Simulation summary

Task: estimate the HSE06 result for a cadmium vacancy defect in Cd2 Hg1 Se3 (#9) (4a position with (x, y, z) = (0.0, 0.25, 0.5)).
Answer: charge-state transition level (2+/0) referenced to the VBM 0.49 eV, charge-state transition level (2+/0) under the CBM 0.45 eV, charge-state transition level (0/2−) referenced to the VBM 0.56 eV and charge-state transition level (0/2−) under the CBM 0.38 eV

Task: estimate the HSE06 result for the (001) surface of PtCu5Zn6 (Immm) (5.7 Å film).
Answer: electron work function 4.30 eV

Task: estimate the r²SCAN result for Ga2 Rh1 Sr6 (#189).
Answer: Rh 4d orbital occupancy per atom 9.1, occupied Rh 4d band center relative to the Fermi level -1.72 eV, Ga 4s orbital occupancy per atom 1.7, occupied Ga 4s band center relative to the Fermi level -5.56 eV, Ga 4p orbital occupancy per atom 3.3 and occupied Ga 4p band center relative to the Fermi level -0.85 eV

Task: estimate the r²SCAN result for the 193Ir Mössbauer spectrum of Zr3IrS (Cmcm).
Answer: Ir isomer shift δ (vs. Ir metal) 2.49 mm/s

Task: estimate the r2SCAN+DMFT at 600 K with J = 0.1 eV result for KBaNbMoO6 (I4122) (j: 0.1, double counting: following, bands: r2scan, kelvin: 600).
Answer: relative DMFT spectral weight of the magnetic ions at the poorer gap edge (taken as 0 for no gap or a gap set by a wide band) 0.00 %

Q: What does r2SCAN+rVV10 give for R-3 BaSnF6 (10-10) grown on P42/nmc ZrO2 (001)?
A: The interfacial work of separation is 1.02 J m-2, the shortest interatomic distance across the interface is 1.98 Å and the dipole-induced potential shift at the interface is -0.915 eV.

Q: What does r²SCAN give for Rb2NaLiZn2O4 (Cm)?
A: The electron band mass is 0.34 m_0.

Task: estimate the r2SCAN+D3(BJ) result for Bi2 S4 Sr3 Te2 (#166).
Answer: lowest q = 0 optical phonon frequency ν_opt (minus sign if imaginary) 21.82 cm⁻¹

Q: What does r²SCAN give for Bi2 F1 O5 Ta1 (#29)?
A: The Bi 6s orbital occupancy per atom is 1.8, the occupied Bi 6s band center relative to the valence band maximum is -8.45 eV, the Bi 6p orbital occupancy per atom is 1.3, the occupied Bi 6p band center relative to the valence band maximum is -3.84 eV, the Ta 5d orbital occupancy per atom is 2.3 and the occupied Ta 5d band center relative to the valence band maximum is -3.89 eV.

Task: estimate the r²SCAN result for Ba2InGe3 (Cm).
Answer: formation enthalpy -0.59 eV per atom

Q: What does r²SCAN give for a 2D slab of Mn1 Pt2 Se6 (#12) (number of layers: 2)?
A: The surface ionization potential is 5.48 eV.

Task: estimate the OFR2 result for Ce1 Os4 P12 (#204).
Answer: magnetic moment 0.00 Bohr magnetons per atom